Calculated properties

Formula; Symmetry; Functional; Remark; Result
Li2SnSSe2; Imm2; PBEsol; -; lowest optical phonon at the zone centre (negative if imaginary) 36.41 cm⁻¹
rhombohedral Sb(01-15)/trigonal CaIr2P2(10-10); -; r2SCAN+rVV10 with HSE06 band edges; this method failed a lab check: a barrier's change between two metals on one substrate; "electron barrier 0.452 eV; hole barrier 0.219 eV"